Calculated properties

r2SCAN+rVV10 gives C15H15N3OS [No. 2] an average Bader charge of C of 0.14 e, an average Bader charge of H of 0.15 e, an average Bader charge of O of -1.21 e, an average Bader charge of N of -1.00 e and an average Bader charge of S of -0.07 e.
r2SCAN meta-GGA predicts that the calcium nickel germanide CaNiGe3 [No. 65] has an average Bader charge of Ca of 1.39 e, an average Bader charge of Ni of -0.47 e and an average Bader charge of Ge of -0.31 e.
r2SCAN meta-GGA gives Mg2InNbO6 [R3] an average Bader charge of Mg of 1.76 e, an average Bader charge of In of 1.97 e, an average Bader charge of Nb of 2.87 e and an average Bader charge of O of -1.39 e.
r2SCAN meta-GGA gives the tungsten iron boride W2FeB2 [No. 71] an average Bader charge of W of 0.84 e, an average Bader charge of Fe of 0.04 e and an average Bader charge of B of -0.86 e.
r2SCAN meta-GGA predicts that the titanium niobium boride Ti3NbB4 [No. 6] has an average Bader charge of Ti of 1.37 e, an average Bader charge of Nb of 0.96 e and an average Bader charge of B of -1.27 e.
r2SCAN meta-GGA gives FeSn3Se [Pm-3m] an average Bader charge of Fe of -0.48 e, an average Bader charge of Sn of 0.51 e and an average Bader charge of Se of -1.05 e.
r2SCAN+U predicts that the lithium cobalt manganese oxide Li3CoMnO5 [No. 12] has an average Bader charge of Li of 0.90 e, an average Bader charge of Co of 1.47 e, an average Bader charge of Mn of 1.98 e and an average Bader charge of O of -1.23 e.
r2SCAN meta-GGA predicts that alpha-ThP2O7 has an average Bader charge of Th of 2.99 e, an average Bader charge of P of 3.92 e and an average Bader charge of O of -1.55 e.
r2SCAN meta-GGA predicts that La12Zn5Sn [Immm] has an average Bader charge of La of 0.73 e, an average Bader charge of Zn of -1.36 e and an average Bader charge of Sn of -1.97 e.
r2SCAN meta-GGA gives intermetallic Y2Pd5Pt [No. 55] an average Bader charge of Y of 1.75 e, an average Bader charge of Pd of -0.52 e and an average Bader charge of Pt of -0.89 e.
r2SCAN+rVV10 predicts that K3Y2PuS6 [C2/m] has an average Bader charge of K of 0.80 e, an average Bader charge of Y of 2.03 e, an average Bader charge of Pu of 1.83 e and an average Bader charge of S of -1.38 e.
r2SCAN meta-GGA predicts that intermetallic MgAg4Ga2 [No. 70] has an average Bader charge of Mg of 1.53 e, an average Bader charge of Ag of -0.34 e and an average Bader charge of Ga of -0.09 e.
r2SCAN meta-GGA gives the hafnium cobalt antimonide Hf6CoSb2 [No. 189] an average Bader charge of Hf of 0.97 e, an average Bader charge of Co of -2.20 e and an average Bader charge of Sb of -1.82 e.
r2SCAN meta-GGA predicts that intermetallic CaMg3Ag4 [No. 123] has an average Bader charge of Ca of 1.35 e, an average Bader charge of Mg of 1.50 e and an average Bader charge of Ag of -1.46 e.
r2SCAN meta-GGA predicts that intermetallic Pd4Pt3Au2 [No. 12] has an average Bader charge of Pd of 0.10 e, an average Bader charge of Pt of -0.14 e and an average Bader charge of Au of 0.01 e.
r2SCAN meta-GGA predicts that intermetallic ZrCo2GaAl4 [No. 139] has an average Bader charge of Zr of 1.10 e, an average Bader charge of Co of -2.71 e, an average Bader charge of Ga of -0.99 e and an average Bader charge of Al of 1.32 e.
r2SCAN meta-GGA predicts that Al5P3S3 [Pmm2] has an average Bader charge of Al of 2.25 e, an average Bader charge of P of -2.19 e and an average Bader charge of S of -1.56 e.
r2SCAN+U predicts that the lithium bismuth nickel fluoride LiBiNiF6 [No. 102] has an average Bader charge of Li of 0.93 e, an average Bader charge of Bi of 2.26 e, an average Bader charge of Ni of 1.50 e and an average Bader charge of F of -0.78 e.
r2SCAN meta-GGA predicts that the iridium aluminum silicide Ir2Al8Si [No. 12] has an average Bader charge of Al of 1.67 e and an average Bader charge of Si of -2.19 e.
r2SCAN+U predicts that InCrB2F8 [No. 12] has an average Bader charge of In of 0.76 e, an average Bader charge of Cr of 1.09 e, an average Bader charge of B of 2.52 e and an average Bader charge of F of -0.86 e.
r2SCAN meta-GGA predicts that intermetallic AgZnGa [No. 12] has an average Bader charge of Ag of -0.25 e, an average Bader charge of Zn of 0.13 e and an average Bader charge of Ga of 0.11 e.
r2SCAN meta-GGA gives the yttrium zinc silicide Y3Zn2Si4 [No. 12] an average Bader charge of Y of 1.62 e, an average Bader charge of Zn of -0.58 e and an average Bader charge of Si of -0.93 e.
r2SCAN meta-GGA gives intermetallic La3TaPd12 [No. 123] an average Bader charge of La of 1.46 e, an average Bader charge of Ta of 1.59 e and an average Bader charge of Pd of -0.50 e.
r2SCAN meta-GGA predicts that BaSr2ZnO4 [Cmcm] has an average Bader charge of Ba of 1.53 e, an average Bader charge of Sr of 1.54 e, an average Bader charge of Zn of 1.14 e and an average Bader charge of O of -1.44 e.